Calculated properties

HSEsol gives cubic perovskite F₃KMg a calculated Eg (direct) of 9.861 eV.
HSE06 gives corundum-type V2O3 (R-3c) (+1% uniaxial strain along [11-20]) a net magnetic moment μ of 0.80 μ_B/atom.
r2SCAN predicts that Ga₄O₉Sr₃ (No. 2) (evaluated at temperature T = 600 K) has a Λ_median of heat-carrying phonons of 11 nm, a median group velocity vg of the heat carriers of 2.6 km/s and a median τ of heat-carrying phonons of 3.8 ps.
r2SCAN+U predicts that Cd6NiO8 (Fm-3m) has an E above hull of 26 meV per atom and a ρ_calc of 7.27 g cm⁻³.
r2SCAN predicts that BPd₃Sr (No. 107) has a Sr 4d contribution to N(EF) in states per eV per Sr atom of 0.21, a Pd 4d contribution to N(EF) in states per eV per Pd atom of 0.17 and a B 2p contribution to N(EF) in states per eV per B atom of 0.63.
r2SCAN gives CdNbPd₂ (No. 123) a ρ_calc of 10.53 g cm⁻³, an average nearest-neighbor distance of 2.832 Å, a cell length a of 2.878 Å, a c of 7.961 Å and a mean Pd-site bond distance (CN = 12) of 2.857 Å.
r2SCAN predicts that Pd₄Sn₄Sr₃ (No. 12) has an absorption cross section per unit volume of a small sphere in water from 400 to 700 nm of 31 μm²/μm³ and an absorption cross section per unit volume of a small sphere in water from 700 to 1350 nm of 8.5 μm²/μm³.
r2SCAN predicts that As₂La₃N₄Ta₂ (No. 139) has an ε2^inter(3 eV) of 10 and an ε2^inter(5 eV) of 7.7.
r2SCAN predicts that K₂HgCl₄·H₂O (No. 55) has an O a-axis RMS displacement at 298 K of 0.174 Å, a root mean square displacement (RMSD) of O along the crystallographic b axis at 298 K of 0.230 Å, an rms vibrational amplitude of oxygen in the c direction at 298 K of 0.174 Å, a H a-axis RMS displacement at 298 K of 0.197 Å, a root mean square displacement (RMSD) of H along the crystallographic b axis at 298 K of 0.226 Å and an rms vibrational amplitude of hydrogen in the c direction at 298 K of 0.227 Å.
r2SCAN predicts that NaMg2V3O10 (P-1) has a Froehlich coupling parameter of the electron polaron of 14.8, a hole Fröhlich coupling constant of 8.36 and an average longitudinal optical (LO) phonon energy of 68 meV.
r2SCAN predicts that BaMnGe (P4/nmm) (-2% biaxial strain in the (100) plane) (remark: doubtful: this method may have relaxed the cell to another structure than the given one) has a lowest zone-center optical phonon frequency (negative if imaginary) of 62.51 1/cm.
r2SCAN+rVV10 predicts that ordered Sr₂.₅Ca₂.₅Sb₃ (No. 38) has a C11 of 58.1 GPa, a C12 of 13.8 GPa, a C13 of 13.6 GPa, a C22 of 90.3 GPa, a C23 of 26.9 GPa and a C33 of 92.5 GPa.